Simulation summary

RbCoOSe (P21, monoclinic) | r²SCAN+rVV10 | volume 23.9 Å³/atom
Sr2PtPd3 (R-3m, rhombohedral) | DFT (PBEsol) | lowest optical phonon at the zone centre (negative if imaginary) 83.05 cm⁻¹
Am6HfO12 (R-3, rhombohedral) | r2SCAN meta-GGA | mean Bader charge (Am) 2.17 e | mean Bader charge (Hf) 2.70 e | mean Bader charge (O) -1.31 e
Hf2RhPt3 (P4mm, tetragonal), using the Hf2RhAu3 cell parameters | MACE-MPA-0 (machine-learned potential) | lowest optical phonon at the zone centre (negative if imaginary) 30.53 cm⁻¹
RbAgBr2 (P4/nmm, tetragonal) | r2SCAN meta-GGA | mean electron mass 0.30 m_e
Sc2TiInO (P4/mmm, tetragonal) | PBEsol+DMFT | largest lasting moment of a d shell in the paramagnet 0.545 μB | largest instantaneous moment of a d shell 1.692 μB | mass enhancement of the quasiparticles 1.405
K3B5O8(OH)2 (Fdd2, orthorhombic) | r²SCANh | calculated band gap 6.40 eV
BaN (Cmmm, orthorhombic) | HSE06 hybrid DFT | calculated band gap 0.00 eV
KFe2Se3 (Cmcm, orthorhombic) | r2SCAN meta-GGA | bulk modulus 19 GPa
ScCo2Hf (Fm-3m, cubic) | v2-sregTM | density of states within about 0.2 eV of the Fermi level 0.396 states/eV per atom | mean Fermi velocity 5.680 10⁵ m/s | spin polarisation near the Fermi level 60.47 % | largest spin moment on one atom 0.924 μB
InGa6P5As2 (R3m) | rMS-RPBEl (remark: doubtful: it includes the strain energy of another functional's geometry) | energy of formation -0.32 eV/atom
(01-2) VS2I2 surface (P-1, triclinic) | r²SCAN+D4 | surface energy 0.18 J/m2